First-principles data

With hybrid DFT (HSE06), we obtain for CaZnSi₂N₄ (space group I-4) a calculated direct band gap of 4.51 eV and a calculated E_g^SOC of 4.13 eV.